DFT results

crystal, symmetry, system, method, median heat-carrier MFP [nm], median speed of heat-carrying phonons [km s⁻¹], thermal-conductivity-weighted median phonon lifetime [ps]
orthorhombic indium orthovanadate, -, at 600 kelvin, DFT-r2SCAN, 33, 2.8, 11
GdO2, "C2/m, No. 12", at 300 kelvin, DFT-r2SCAN, 40, 2.8, 13
rhombohedral calcium monouranate, -, at 300 kelvin, DFT-r2SCAN, 20, 3.0, 7.3
Mg3Al2N4, "C2/c, No. 15", at 300 kelvin, DFT-r2SCAN, 45, 6.0, 6.3
InGa3As4, "P-43m, No. 215", at 600 kelvin, r²SCAN+rVV10, 110, 2.5, 38
Cd3ZnS4, "P-43m, No. 215", at 300 kelvin, DFT-r2SCAN, 140, 2.0, 64
copper(II) aluminate, "Cm, No. 8", at 600 kelvin, DFT-r2SCAN, 10, 3.8, 2.5
D019 WCo3, P63/mmc, at 600 K, DFT-r2SCAN, 12, 2.2, 5.8
YSi3, "I4/mmm, No. 139", at 300 kelvin, DFT-r2SCAN, 20, 3.2, 5.0
defect chalcopyrite cadmium gallium telluride, "I-4, No. 82", at 600 kelvin, r²SCAN+rVV10, 38, 1.6, 22
scandium orthoniobate, "Pnc2, No. 30", at 300 kelvin, DFT-r2SCAN, 30, 3.5, 7.2
BaSrSiS4, P21/m, at 300 K, r²SCAN+rVV10, 5.3, 2.3, 2.5
DyBi2O4Br, P4/mmm, at 600 K, DFT-r2SCAN, 18, 2.1, 7.9
AgCuGa2Se4, "I-4, No. 82", at 300 kelvin, DFT-r2SCAN, 68, 1.9, 33
CaSnS3, R-3, at 300 K, DFT-r2SCAN, 49, 2.7, 17
Ba4Mn3O10, "Cmce, No. 64", at 600 kelvin, r²SCAN+U, 10, 2.6, 4.0